{"compound": "MnPd9Sn2", "space_group": "P4/mmm", "method": "DFT (r2SCAN)", "ρλ figure of merit along the worst transport axis [×10⁻¹⁶ Ω m²]": 17.2, "spin polarisation of the current [%]": 17}
{"compound": "lonsdaleite (C)", "method": "PET-OMAD-S (machine-learned potential)", "remark": "without LO-TO splitting", "highest-frequency Γ mode without LO–TO splitting [1/cm]": 1281, "experimental value": "C (diamond, Fd-3m): highest zone-centre phonon 1332 cm⁻¹ (single crystal, Raman)"}
{"compound": "LaHgO2Cl", "space_group": "P21/m", "method": "DFT (r2SCAN)", "energy above hull (E_hull) [meV per atom]": 23, "atomization energy per atom [eV per atom]": 4.52, "D_calc [g/cm3]": 6.91, "formation energy per atom including spin-orbit coupling [eV per atom]": -2.250}
{"compound": "Sr2Ag2Ge", "space_group": "C2/c", "method": "DFT (r2SCAN)", "mean Bader atomic volume of strontium [Å3]": 20.5, "mean Bader atomic volume of silver [Å3]": 27.3, "mean Bader atomic volume of germanium [Å3]": 33.3}
{"compound": "Ba3Y2WO9", "space_group": "P-3m1", "system": "free holes", "method": "r2SCAN+SOC", "thermoelectric power (TEP) at 900 K with doping of 1e+18 per cubic centimetre [μV/K]": 846, "thermoelectric power (TEP) at 900 K with doping of 1e+19 per cubic centimetre [μV/K]": 647, "thermoelectric power (TEP) at 900 K with doping of 1e+20 per cubic centimetre [μV/K]": 450, "thermoelectric power (TEP) at 900 K with doping of 1e+21 per cubic centimetre [μV/K]": 256}
{"compound": "ScMgInGa", "space_group": "Pmmm", "method": "DFT (r2SCAN)", "elastic modulus c11 [GPa]": 137, "elastic modulus c12 [GPa]": 42.8, "elastic modulus c13 [GPa]": 43.5, "elastic modulus c22 [GPa]": 129, "elastic modulus c23 [GPa]": 26.4, "elastic modulus c33 [GPa]": 129}
{"compound": "K2AgSbS4", "space_group": "Pnn2", "system": "missing potassium atom (v_K), 2b site (0, 0.5, 0.34)", "method": "r2SCAN+rVV10 with HSE06 band edges", "remark": "further charges may be stable", "zero-phonon line energy E_ZPL for capture of an electron by the defect with charge 0 [eV]": 1.95, "Franck–Condon relaxation energy on electron trapping by the 0 charge state [eV]": 0.43, "⟨ħω⟩ (e⁻ capture, initial q = 0) [meV]": 28, "lower limit on the Huang–Rhys factor for electron capture by a center of charge 0": 15.5, "classical barrier for nonradiative electron capture in the 0 charge state [eV]": 1.34, "PL peak position for radiative electron capture by the 0 charge state [eV]": 1.52}
{"compound": "KTl3(CO3)4", "space_group": "R32", "method": "DFT (r2SCAN)", "calculated electronic band gap Eg with SOC included [eV]": 0.00}
{"compound": "BaAg2Sn", "space_group": "R-3m", "method": "DFT (r2SCAN)", "width of the hyperbolic region [eV]": 0.00, "average interband dielectric loss factor ε″ over the 800–2500 nm band": 23}
{"compound": "HMnNiO3", "space_group": "Cmc21", "system": "neutral lithium interstitial (Li_i), 24-atom supercell", "method": "hybrid DFT (HSE06)", "calculated widest gap in the density of states around EF [eV]": 1.392, "calculated occupied-unoccupied gap [eV]": 0.299, "net spin magnetization integrated over the cell [Bohr magnetons]": 1, "maximum local spin moment [Bohr magnetons]": 4.437}
{"compound": "BaZn2As2", "space_group": "P-3m1", "system": "at 300 kelvin", "method": "DFT (r2SCAN)", "wavenumber below which vibrational modes carry 50% of the heat current [1/cm]": 43, "wavenumber below which vibrational modes carry 90% of the heat current [1/cm]": 96}
{"compound": "AlSe", "space_group": "C2/m", "method": "r2SCAN+rVV10", "E_exf [meV/Å^2]": 13.1, "exfoliation energy [meV per atom]": 63, "ionisation energy of the monolayer [eV]": 5.33, "electron affinity of the monolayer [eV]": 3.41}